Calculated properties

Cs2TeI6 in Fm-3m, at 0.5 GPa by DFT (PBEsol) (remark: without LO-TO splitting) => top zone-centre optical mode 166 cm⁻¹